{"compound": "O12PbRb2W3", "space_group": "No. 166", "method": "r2SCAN", "volume [Å³ per atom]": 15.8}
{"compound": "Ni2P2Tm", "space_group": "No. 139", "system": "(103) surface plane", "method": "RPBE", "adsorption energy of H by RPBE [eV]": 0.33, "adsorption energy of S by RPBE [eV]": -1.23, "adsorption energy of H less that of S by RPBE [eV]": 1.56}